DFT results

[r2SCAN] C2HN3 (Cmc21): Cv(50 K) = 0.6 J/(mol K), Cv(100 K) = 4.2 J/(mol K), Cv(200 K) = 24.0 J/(mol K), Cv(298 K) = 48.0 J/(mol K), Cv(600 K) = 98.4 J/(mol K), Cv(1000 K) = 124.2 J/(mol K)
[r2SCAN] CdBeO2 (I-42d): Cv(50 K) = 13.2 J/(mol K), Cv(100 K) = 26.4 J/(mol K), Cv(200 K) = 51.6 J/(mol K), Cv(298 K) = 69.2 J/(mol K), Cv(600 K) = 90.0 J/(mol K), Cv(1000 K) = 96.0 J/(mol K)
[r²SCAN+U] Na2NiV2O4F6·2H2O (P21/c, monoclinic): Cv(50 K) = 57 J/(mol K), Cv(100 K) = 164 J/(mol K), Cv(200 K) = 298 J/(mol K), Cv(298 K) = 365 J/(mol K), Cv(600 K) = 443 J/(mol K), Cv(1000 K) = 475 J/(mol K)
[r²SCAN+rVV10] In4Te3 (tetraindium tritelluride) (Pnnm, orthorhombic): Cv(50 K) = 104.3 J/(mol K), Cv(100 K) = 148.4 J/(mol K), Cv(200 K) = 167.3 J/(mol K), Cv(298 K) = 170.8 J/(mol K), Cv(600 K) = 173.6 J/(mol K), Cv(1000 K) = 174.3 J/(mol K)
[r2SCAN] orthorhombic zirconium ruthenium phosphide (ZrRuP): Cv(50 K) = 12.9 J/(mol K), Cv(100 K) = 37.8 J/(mol K), Cv(200 K) = 60.3 J/(mol K), Cv(298 K) = 67.5 J/(mol K), Cv(600 K) = 72.9 J/(mol K), Cv(1000 K) = 74.1 J/(mol K)
[r2SCAN] MgCdS2 (R-3m): Cv(50 K) = 24.8 J/(mol K), Cv(100 K) = 58.8 J/(mol K), Cv(200 K) = 85.2 J/(mol K), Cv(298 K) = 92.8 J/(mol K), Cv(600 K) = 98.0 J/(mol K), Cv(1000 K) = 99.2 J/(mol K)
[r²SCAN+U] LaMn2O5 (Pbam): Cv(50 K) = 16.8 J/(mol K), Cv(100 K) = 52.0 J/(mol K), Cv(200 K) = 116.0 J/(mol K), Cv(298 K) = 150.4 J/(mol K), Cv(600 K) = 184.8 J/(mol K), Cv(1000 K) = 194.4 J/(mol K)
[r2SCAN] CuAlSeS (Cc, monoclinic): Cv(50 K) = 25.6 J/(mol K), Cv(100 K) = 52.0 J/(mol K), Cv(200 K) = 79.2 J/(mol K), Cv(298 K) = 88.8 J/(mol K), Cv(600 K) = 96.8 J/(mol K), Cv(1000 K) = 98.8 J/(mol K)